First-principles data

Al$_2$Co$_2$AuFeTi$_2$ in P$\bar{4}$m2, (001) in-plane biaxial strain of -1.5% by PBEsol → perpendicular strain ε$_⊥$ along the (001) normal 1.793 %
chalcopyrite AlAgS$_2$, (001) in-plane biaxial strain of +2.4% by r²SCAN → perpendicular strain ε$_⊥$ along the (001) normal -3.596 %
TiHfGe$_2$O$_8$ in I$\bar{4}$, (001) in-plane biaxial strain of -1.6% by r²SCAN → perpendicular strain ε$_⊥$ along the (001) normal 1.547 %
NiMgO$_2$ in I4$_1$/amd, (001) in-plane biaxial strain of -1% by HSE06 (remark: not the ground state) → perpendicular strain ε$_⊥$ along the (001) normal 0.653 %
PbSiGe6 in I-4, +3% biaxial strain in the (001) plane by r²SCAN → perpendicular strain ε$_⊥$ along the (001) normal -2.321 %